Computed values

[DFT-r2SCAN] YPd3Cu2 (space group P6/mmm): bare intraband plasma frequency ħω_p = 4.53 eV, minimum principal-axis bare plasma energy ħω_p,min = 3.99 eV, lowest plasmon energy ħω_pl = 8.08 eV, negative of the ratio of the real to the imaginary part of the permittivity at 633 nm = 0.22, solar absorptance at zero transmittance = 37 %, visible light transmittance of a 10 nm film = 21 %
[DFT-r2SCAN] Ca-Ta-Ir compound Ca2TaIr3 (space group No. 194): bare intraband plasma frequency ħω_p = 4.04 eV, minimum principal-axis bare plasma energy ħω_p,min = 3.56 eV, lowest plasmon energy ħω_pl = 13.53 eV, solar absorptance at zero transmittance = 43 %, visible light transmittance of a 10 nm film = 23 %, spectral width of the hyperbolic regime = 0.00 eV
[DFT-r2SCAN] BaRu2Ge2 (barium ruthenium germanide) (space group No. 70): bare intraband plasma frequency ħω_p = 1.73 eV, minimum principal-axis bare plasma energy ħω_p,min = 1.26 eV, lowest plasmon energy ħω_pl = 12.25 eV, solar absorptance at zero transmittance = 53 %, visible light transmittance of a 10 nm film = 26 %, spectral width of the hyperbolic regime = 0.00 eV
[DFT-r2SCAN] Ag4Au4Al (space group I4/mmm): bare intraband plasma frequency ħω_p = 7.39 eV, minimum principal-axis bare plasma energy ħω_p,min = 7.05 eV, negative of the ratio of the real to the imaginary part of the permittivity at 633 nm = 3.3, solar absorptance at zero transmittance = 17 %, visible light transmittance of a 10 nm film = 48 %, spectral width of the hyperbolic regime = 0.00 eV